Q: What does DFT-HSE06 give for FeF₂·2H₂O in C2/m, #12?
A: The theoretical direct gap Eg^dir is 3.84 eV.

Task: estimate the DFT-HSE06 result for CsF₆Rb₂U in R3, #146.
Answer: theoretical direct gap Eg^dir 1.41 eV

Q: What does DFT-r2SCAN give for actinium oxide (Ac₂O₃) in P3̄m1, #164?
A: The theoretical direct gap Eg^dir is 4.33 eV and the theoretical Eg (with SOC) is 3.97 eV.

Task: estimate the r2SCAN+rVV10 result for Al₂Br₆DyP in P3, #143 (remark: 4f levels left out).
Answer: theoretical direct gap Eg^dir 1.77 eV

Task: estimate the DFT-HSE06 result for oxygen monofluoride (OF) in C2/c, #15.
Answer: theoretical direct gap Eg^dir 4.46 eV

Task: estimate the r2SCAN+U result for F₈Fr₂U in I4/mmm, #139.
Answer: theoretical direct gap Eg^dir 3.52 eV, theoretical Eg (with SOC) 3.22 eV and theoretical direct band gap with SOC 3.24 eV

Q: What does DFT-HSE06 give for AuBi₅Sr₈ in I4̄, #82?
A: The theoretical direct gap Eg^dir is 1.20 eV, the theoretical Eg (with SOC) is 0.54 eV and the theoretical direct band gap with SOC is 0.68 eV.

Q: What does DFT-HSE06 give for LaO₆SbSi in P3̄1c, #163?
A: The theoretical direct gap Eg^dir is 5.94 eV.

Task: estimate the DFT-HSE06 result for Cs2HfI6 in Fm-3m.
Answer: theoretical direct gap Eg^dir 3.14 eV and theoretical Eg (with SOC) 2.89 eV

Task: estimate the DFT-HSE06 result for AlGaOs₂RuSi₃ in P1̄, #2.
Answer: theoretical direct gap Eg^dir 0.85 eV

Task: estimate the DFT-HSE06 result for AgBaSe₃Y in Cmcm, #63.
Answer: theoretical direct gap Eg^dir 2.38 eV and theoretical Eg (with SOC) 1.99 eV

Q: What does DFT-HSE06 give for Br₆LiMo in C2/m, #12?
A: The theoretical direct gap Eg^dir is 1.18 eV.

Q: What does DFT-HSE06 give for CdF₆Tl₂Zn in P4/mmm, #123?
A: The theoretical direct gap Eg^dir is 5.17 eV, the theoretical Eg (with SOC) is 4.94 eV and the theoretical direct band gap with SOC is 5.02 eV.

Task: estimate the DFT-HSE06 result for iron vanadate-I.
Answer: theoretical direct gap Eg^dir 3.60 eV
Experiment gives FeVO4 (P-1) an optical gap of 2.1 eV.

Q: What does r2SCAN+rVV10 give for Hg₂ITl in Cmcm, #63?
A: The theoretical direct gap Eg^dir is 1.52 eV.

Q: What does DFT-HSE06 give for Ag₂ErSe₄Tb in Cmm2, #35 (remark: 4f levels left out)?
A: The theoretical direct gap Eg^dir is 1.82 eV.

Task: estimate the DFT-HSE06 result for Al₂MnSb₂Te₂Zn in R3m, #160.
Answer: theoretical direct gap Eg^dir 1.87 eV

Q: What does DFT-HSE06 give for O₁₂TeY₆ in R3̄, #148?
A: The theoretical direct gap Eg^dir is 4.91 eV, the theoretical Eg (with SOC) is 4.76 eV and the theoretical direct band gap with SOC is 4.90 eV.

Task: estimate the DFT-HSE06 result for HgTe₈V₄ in F4̄3m, #216.
Answer: theoretical direct gap Eg^dir 0.22 eV

Task: estimate the r2SCAN+U result for Cl₆CsNaPu in P3̄1c, #163.
Answer: theoretical direct gap Eg^dir 1.73 eV and theoretical Eg (with SOC) 1.64 eV

Task: estimate the DFT-r2SCAN result for Bi₂IO₄Sm in P4/mmm, #123 (remark: 4f levels left out).
Answer: theoretical direct gap Eg^dir 2.13 eV

Task: estimate the DFT-r2SCAN result for Ca3C3Se in P1.
Answer: theoretical direct gap Eg^dir 1.55 eV

Q: What does r2SCANh give for In₂SiTe in I4̄2d, #122?
A: The theoretical direct gap Eg^dir is 1.23 eV, the calculated density is 5.04 g/cc and the formation energy ΔEcp relative to the most competing phases is 60 meV atom⁻¹.

Q: What does DFT-HSE06 give for CaF₆Sb in R3̄, #148?
A: The theoretical direct gap Eg^dir is 1.70 eV and the theoretical Eg (with SOC) is 1.54 eV.

Task: estimate the HSEsol result for Eu₂Si in Pnma, #62.
Answer: theoretical direct gap Eg^dir 0.17 eV, calculated density 6.13 g/cc and formation energy ΔEcp relative to the most competing phases -32 meV atom⁻¹

Task: estimate the DFT-HSE06 result for ClHgInSe in P3m1, #156.
Answer: theoretical direct gap Eg^dir 2.46 eV, theoretical Eg (with SOC) 1.35 eV and theoretical direct band gap with SOC 2.44 eV

Task: estimate the r2SCAN+rVV10 result for TlPbSe2 in Cmcm.
Answer: theoretical direct gap Eg^dir 0.33 eV

Q: What does r2SCANh give for LaRhO3 in Pnma?
A: The theoretical direct gap Eg^dir is 1.73 eV, the calculated density is 7.75 g/cc and the formation energy ΔEcp relative to the most competing phases is -104 meV atom⁻¹.
As measured, LaRhO3 (Pnma) has a band gap of 1.6 eV (perovskite, approximate value) and a density of 7.866 g/cm³ (perovskite, from unit-cell volume).

Task: estimate the DFT-HSE06 result for Ba2CdTi2O7 in P-421m.
Answer: theoretical direct gap Eg^dir 5.40 eV, theoretical Eg (with SOC) 5.18 eV, calculated density 4.56 g/cc and formation energy ΔEcp relative to the most competing phases 16 meV atom⁻¹

Q: What does DFT-HSE06 give for CuPaSn2S5 in Cmc21?
A: The theoretical direct gap Eg^dir is 1.30 eV, the theoretical Eg (with SOC) is 1.08 eV and the theoretical direct band gap with SOC is 1.25 eV.

Q: What does DFT-r2SCAN give for CoCu₂GeSe₄ in I4̄, #82?
A: The theoretical direct gap Eg^dir is 0.73 eV.

Task: estimate the DFT-HSE06 result for Ho₂PuS₆Tl₃ in C2/m, #12 (remark: 4f levels left out).
Answer: theoretical direct gap Eg^dir 2.55 eV